Computed values

| Formula | Symmetry | Method | Result |
|---|---|---|---|
| FrTl<sub>2</sub>NbSe<sub>4</sub> | I-42m, No. 121 | PET-MAD-S 1.6 (machine-learned potential) | unit cell volume 567.5 Å³; number of atoms in the cell 16 |
| Sr<sub>2</sub>CeSnO<sub>6</sub> | P2<sub>1</sub>/c, No. 14 | DFT-r2SCAN | conventional cell volume 293.0 Å³; number of atoms in the cell 20 |
| wurtzite HgS | P6<sub>3</sub>mc, No. 186 | vdW-DF-C09 | unit-cell volume 103.5 Å³; number of atoms in the cell 4 |
| cubic perovskite KCoF<sub>3</sub> | - | vdW-DF2 | unit cell volume 71.75 Å³; number of formula units Z 1 |